With r2SCAN, we obtain for CrZr3S6 (space group R-3) a Cr 3d orbital occupancy per atom of 4.8, a centre of gravity of the occupied Cr 3d states with respect to the Fermi energy of -2.30 eV, a Zr 4d orbital occupancy per atom of 2.8, a S 3p orbital occupancy per atom of 4.6 and a centre of gravity of the occupied S 3p states with respect to the Fermi energy of -4.17 eV.

With r²SCAN with HSE06 band edges, we obtain for a Si atom occupying an Al lattice site in SrAl2GeO6 (space group C2/c) (optimal growth conditions for forming the defect) (remark: further charges may be stable) an E_f(q = +1, EF = E_VBM) of -2.96 eV.

Calculations on Na3Cd3OsO8 (space group R-3m) with r2SCAN yield a Fermi-level DOS including spin-orbit effects of 0.35 per eV per atom.

With rev-vdW-DF2, we obtain for Se (selenium) (space group P3121) ([11-20]–[0001] shear strain: +2.25%) a softest optical mode frequency at q = 0 (negative if unstable) of 121.0 1/cm.